rock-salt MgSe (space group Fm-3m)
functional: DFT (PBE)
cell volume: 166.7 Å³
number of formula units Z: 4

tetragonal La2Pd3CuGa4 (space group P-4m2)
functional: DFT (PBEsol)
cell volume (Z = 1): 188.8 Å³

tetragonal CdSiN2 (space group I-42d)
functional: HSEsol
cell volume (Z = 4): 183.8 Å³

tetragonal B4P2AsSb (space group P-4m2)
functional: MS0
cell volume (8 atoms): 108.8 Å³

hexagonal ordered Hf0.5Ti0.5N (space group P-6m2)
functional: PET-OMat-S (machine-learned potential)
cell volume (4 atoms): 42.86 Å³

tetragonal Na4IrO4 (space group I4/m)
functional: DFT (PBEsol)
cell volume: 236.8 Å³
number of formula units Z: 2

orthorhombic Ta3O7F (space group Pmmn)
functional: r2SCAN+rVV10
cell volume: 263.8 Å³
number of formula units Z: 2
volume per atom: 11.99 Å³

AlInS3 (space group Cc)
functional: HSE06 hybrid DFT
cell volume (20 atoms): 548.3 Å³

TaWMo4 (space group C2/m)
functional: r2SCAN meta-GGA
cell volume (Z = 2): 192.2 Å³
volume per atom: 16.02 Å³

monoclinic Ge3Si5 (space group C2/c)
functional: DFT (PBE)
cell volume: 693.6 Å³
number of formula units Z: 4
volume per atom: 21.67 Å³

MgZnPb2As4 (space group I-4)
functional: PBEsol+D3(BJ)
cell volume: 437.3 Å³
number of atoms in the cell: 16

Mg4Zn4Se7Te (space group P3m1)
functional: r2SCAN meta-GGA
cell volume: 404.1 Å³
number of atoms in the cell: 16

rhombohedral BaPdAuGa (space group R3m)
functional: SevenNet-0 (machine-learned potential)
cell volume (hexagonal axes, Z = 3): 303.1 Å³

monoclinic Sc2Ti2O7 (space group C2/m)
functional: HSE06 hybrid DFT
cell volume: 286.7 Å³
number of atoms in the cell: 22

Ca3Mg (space group P-6m2)
functional: r2SCAN meta-GGA
cell volume: 153.4 Å³
number of atoms in the cell: 4

ε-Ag3Sn (space group Pmmn)
functional: DFT (PBEsol)
cell volume (Z = 2): 145.2 Å³